DFT results

Formula & Symmetry & System & Method & Remark & Result & measured \\
\hline
Ta$_4$RhB$_4$ & C2/m & - & PBE & - & theoretical energy band gap 0.00 eV & - \\
SrMo$_2$O$_4$ & I4$_1$/amd & - & r2SCAN+U & - & D$_{calc}$ 5.64 g/cc; signed distance to the hull of all other phases (positive above) 45 meV/atom & - \\
γ-CuI & F-43m & - & DD-r2SCANH with spin-orbit coupling & - & DD-r2SCANH minimum direct gap minus fundamental gap 0.00 eV & - \\
LiScF4 & I41md & temperature: 300 & Boltzmann equation in PET-MAD (on a structure that the potential relaxed and DFT didn't) & - & mean phonon thermal conductivity κ$_{ph}$ at 300 K from the Peierls-Boltzmann equation with a learned interatomic potential 2.30 W/mK; largest eigenvalue of the κ$_l$ tensor at 300 K (MLIP + BTE) 2.50 W/mK; lattice thermal conductivity along the least conductive direction at 300 K (BTE, machine-learned potential) 2.00 W/mK; κ$_L$,max/κ$_L$,min at 300 K (MLIP, BTE) 1.21; average isotopically pure lattice thermal conductivity at 300 K (BTE, machine-learning potential) 2.30 W/mK; mean frequency-normalised phonon linewidth at 300 K from MLIP-based Boltzmann transport 7.3 % & - \\
CuMnSeBr & P4/nmm & - & PBE & - & total magnetic moment per atom 0.00 μB per atom & - \\
LiTi$_3$As$_2$Te$_2$ & R$\bar{3}$m & - & r2SCAN+rVV10 & - & D$_{calc}$ 5.82 g/cc; cohesion energy 4.42 eV/atom; D(E$_F$) 0.38 per eV per atom & - \\
MnNiPt & Pnma & - & PBE & - & D$_{calc}$ 12.89 g/cc; signed distance to the hull of all other phases (positive above) 32 meV/atom; cohesion energy 5.01 eV/atom; D(E$_F$) 0.87 per eV per atom & - \\
RbSrF3 & R3c & - & r2SCAN & - & D$_{calc}$ 3.75 g/cc; signed distance to the hull of all other phases (positive above) 48 meV/atom; cohesion energy 4.68 eV/atom & - \\
FeAuAl3 & P3m1 & - & r2SCAN & - & cell volume per atom 15.7 Å^3/atom & - \\
Rb6SrS4 & P63mc & - & r2SCAN & - & D$_{calc}$ 2.97 g/cc; cohesion energy 3.06 eV/atom & - \\
aluminium nitride (AlN) & - & (10$\bar{1}$0)-oriented surface, t$_{film}$ = 8.1 Å & PBE & - & conduction band minimum below the vacuum level 3.12 eV & AlN (P63mc): surface electron affinity 1.9 eV \\
Na$_2$CrO$_3$ & Cmc2$_1$ & - & r2SCAN+U & the magnetic order is undecided & total magnetic moment per atom 0.33 μB per atom & - \\
rhombohedral elemental antimony & - & -0.5% uniaxial strain parallel to [1$\bar{1}$00] & PBE+D3(BJ) & doubtful & density of states within about 0.2 eV of the Fermi energy 0.094 states/eV per atom & - \\
CeCrOsO$_6$ & P$\bar{3}$1c & - & r2SCAN & - & magnetization μ_0M (r2SCAN) 0.00 T & - \\
Sr$_2$HfZrO$_6$ & Pmm2 & pressurized to 12 GPa & optB88-vdW & doubtful & hole effective mass m$_h$* harmonically averaged over directions 1.202 m_0 & - \\
MnOs & Pnma & double counting: fixed, kelvin: 600 & PBEsol+DMFT at 600 K with a fixed double counting & - & magnetic-ion PDOS normalized to the total DOS at the poorer DMFT gap edge (0 when the gap is absent or determined by a wide band) 0.0 % & - \\
Li$_{13}$Co$_6$RuO$_{20}$ & P2 & - & r2SCAN+U & - & D$_{calc}$ 4.45 g/cc; signed distance to the hull of all other phases (positive above) 16 meV/atom; D(E$_F$) 0.17 per eV per atom & - \\
BaAgCuTe$_2$ & P2$_1$/c & - & r2SCAN+rVV10 & - & D$_{calc}$ 6.83 g/cc; signed distance to the hull of all other phases (positive above) 12 meV/atom; cohesion energy 3.80 eV/atom & - \\
rock salt lanthanum monophosphide & Fm$\bar{3}$m & - & WC & - & density of states within about 0.4 eV of the Fermi energy 0.217 states/eV per atom & - \\
LiZn$_4$As$_3$ & Ibca & - & r2SCAN & - & cell volume per atom 19.2 Å^3/atom & - \\
KIn(CO$_3$)$_2$ & R$\bar{3}$ & - & HSE06 & - & theoretical minimum direct band gap 5.99 eV; D$_{calc}$ 3.40 g/cc; signed distance to the hull of all other phases (positive above) -106 meV/atom & - \\
CoTi & Pm$\bar{3}$m & - & r2SCAN & doubtful & density of states within about 0.2 eV of the Fermi energy 1.363 states/eV per atom; average band velocity magnitude at E$_F$ 3.245 10⁵ m/s & - \\
RbN3 & P4/mmm & - & PBEsol & - & second-order elastic constant C$_{13}$ 11.21 GPa; second-order elastic constant C$_{33}$ 70.93 GPa; second-order elastic constant C$_{44}$ 0.93 GPa; Poisson's ratio from the Hill-averaged bulk and shear moduli 0.374 & - \\
MoCoCu$_2$ & P4mm & - & MACE-MPA-0 (machine-learned potential) & - & softest optical mode frequency at q = 0 (negative if unstable) 101.6 1/cm & - \\
zinc blende ZnS & - & -2% isotropic strain within the (001) plane & PBEsol & doubtful & mean in-plane normal stress in the tension-positive convention -2.177 GPa & - \\
WMoC & R3m & - & SevenNet-l3i5 (machine-learned potential) & - & formation energy from the elements -0.05 eV/atom & - \\
BaCaHg & I4mm & - & PBEsol & - & D$_{calc}$ 5.84 g/cc; D(E$_F$) 0.90 per eV per atom & - \\
antifluorite disodium selenide & - & - & GLLB-SC & - & electron effective mass m* 0.31 m_0 & - \\
TaTiC$_2$ & P4/mmm & (1,1) superlattice & r2SCAN & - & density of states within about 0.4 eV of the Fermi energy 0.278 states/eV per atom; isotropically averaged Drude plasma energy 6.430 eV; free-carrier plasma energy in the ab plane 6.423 eV; Drude plasma energy ħω_p along the c axis 6.443 eV; direction-averaged ρλ 9.401 10⁻¹⁶ Ω m²; (ρλ)_ab 9.471 10⁻¹⁶ Ω m² & - \\
NaLiAl2Te4 & I-4 & carriers: holes & a model fitted to full electron-phonon transport (PBEsol, on bands fitted to HSE06's, with spin-orbit coupling) & - & peak directionally averaged thermoelectric power factor for holes, predicted by a model fit to full matrix elements 4.1 μW/(cm K²) & - \\
K$_2$MgI$_4$ & Cmmm & - & HSE06 & - & theoretical energy band gap 4.23 eV & - \\
KPH$_2$Se$_2$ & C2/c & - & r2SCAN+rVV10 & - & frequency of the highest optical mode at q = 0 neglecting LO–TO splitting 2350 1/cm; wavenumber of the most intense Raman band in the 120–400 cm⁻¹ region 382 1/cm; absolute Raman efficiency of the dominant line in the 120–400 cm⁻¹ window 408.6 10⁻⁹ per cm and steradian; combined scattering efficiency of all Raman peaks from 120 to 400 cm⁻¹ (longitudinal optical phonons omitted) 1114.5 10⁻⁹ per cm and steradian; peak area of the strongest Raman mode in the 120–400 cm⁻¹ region normalized to the area of the entire spectrum 18 % & - \\